crystal, symmetry, system, theory, remark, result
AlCrGeO6, P42nm, -, r²SCAN+U, -, vibrational free energy (50 K) 83 meV/atom; vibrational free energy (100 K) 82 meV/atom; vibrational free energy (200 K) 78 meV/atom; vibrational free energy (298 K) 67 meV/atom; vibrational free energy (600 K) 3 meV/atom; vibrational free energy (1000 K) -137 meV/atom
monoclinic Cu5 Ge1 (100), "C2/m, #12", film 7.6 angstroms in thickness, DFT-HSE06, doubtful: it includes the strain energy of another functional's geometry, surface energy 1.32 J/m2